Computed values

Calculations on SnSb7 [Pm] with r2SCAN+rVV10 yield an elastic constant C44 of 31.6 GPa, an elastic constant C55 of 19.5 GPa, an elastic constant C66 of 18.5 GPa, an elastic constant C15 of 17.1 GPa, an elastic constant C25 of 5.7 GPa and an elastic constant C35 of 6.2 GPa. With r2SCAN meta-GGA, we obtain for Rh2Ni3B2 [C2/m] an elastic constant C44 of 127 GPa, an elastic constant C55 of 86.1 GPa, an elastic constant C66 of 121 GPa, an elastic constant C15 of 6.0 GPa and an elastic constant C25 of -20.9 GPa.